First-principles data

HSE06+D3 predicts that rhombohedral PbBi2Te4 (R-3m, rhombohedral) has a unit cell volume (hexagonal axes) of 682.9 Å³ and a number of atoms in the cell of 21.